{"formula": "Au2Sc3F15", "sg": "P-1, No. 2", "xc": "DFT-r2SCAN", "cell volume [Å³]": 734.8, "number of formula units Z": 2}
{"formula": "RbIr2B2", "sg": "I4/mmm, No. 139", "xc": "r2SCAN+rVV10", "cell volume [Å³]": 189.6, "number of formula units Z": 2}
{"formula": "Ru", "xc": "rSCAN", "cell volume (2 atoms) [Å³]": 26.94}
{"formula": "AuI", "sg": "P42/ncm, No. 138", "xc": "r2SCAN+D3(BJ)", "cell volume [Å³]": 258.9, "number of atoms in the cell": 8}
{"formula": "Mg2AlNbO6", "sg": "Fm-3m, No. 225", "xc": "DFT-r2SCAN", "cell volume (40 atoms) [Å³]": 431.8}
{"formula": "BaSrHfS4", "sg": "I4mm", "xc": "DFT-r2SCAN", "cell volume [Å³]": 373.0, "number of atoms in the cell": 14}
{"formula": "zinc-blende MgTe", "xc": "PET-OMat-S (machine-learned potential)", "cell volume (8 atoms) [Å³]": 276.3, "volume per atom [Å³]": 34.54}
{"formula": "Li4Sc5Po6Te4", "sg": "C2/m, No. 12", "xc": "r2SCAN+rVV10", "cell volume (Z = 2) [Å³]": 1048}